Q: What does EAM (force field) give for orthorhombic Ag5Al7 [Amm2, No. 38] (remark: doubtful: it relaxed to a cell whose proportions differ from the given one's by over 8%)?
A: The unit cell volume is 400.8 Å³, the number of formula units Z is 2 and the volume per atom is 16.70 Å³.

Q: What does SOGGA give for Ti2Mn2Co2SnGe [P-4m2]?
A: The volume of the unit cell is 100.5 Å³ and the number of formula units Z is 1.

Task: estimate the HSE06 hybrid DFT result for rhombohedral KCN (potassium cyanide) [R3m, No. 160].
Answer: unit cell volume (hexagonal axes) 180.5 Å³ and number of atoms in the cell 9

Task: estimate the r2SCAN+rVV10 result for trigonal Ge2(BO3)I [P321, No. 150].
Answer: unit-cell volume 125.5 Å³, number of formula units Z 1 and volume per atom 17.93 Å³

Task: estimate the r2SCAN+D3(BJ) result for In4C2TeSe [R3m].
Answer: unit cell volume (hexagonal axes) 1119 Å³ and number of formula units Z 6

Q: What does HSE06 hybrid DFT give for β-aluminum titanate?
A: The cell volume V (32 atoms) is 323.2 Å³ and the volume per atom is 10.10 Å³.

Q: What does HSEsol give for ZrGeO4 [I41/a]?
A: The unit cell volume (Z = 4) is 244.1 Å³ and the volume per atom is 10.17 Å³.

Q: What does r2SCAN+rVV10 give for trigonal La3Bi2Se [P-3m1, No. 164]?
A: The unit cell volume is 200.9 Å³, the number of atoms in the cell is 6 and the volume per atom is 33.48 Å³.

Q: What does DFT-LDA give for LiHfRhPb [F-43m]?
A: The unit cell volume (16 atoms) is 262.0 Å³.

Q: What does r2SCAN meta-GGA give for triclinic Gd8Sc8W7TeO48 [P1, No. 1]?
A: The conventional cell volume (72 atoms) is 892.1 Å³.

Task: estimate the GGA-PBE result for MgIn2Br4 [Fd-3m].
Answer: volume of the conventional unit cell 2107 Å³ and number of formula units Z 8

Task: estimate the r2SCAN+D3 result for orthorhombic barium hydride.
Answer: volume of the unit cell 218.0 Å³, number of formula units Z 4 and volume per atom 18.17 Å³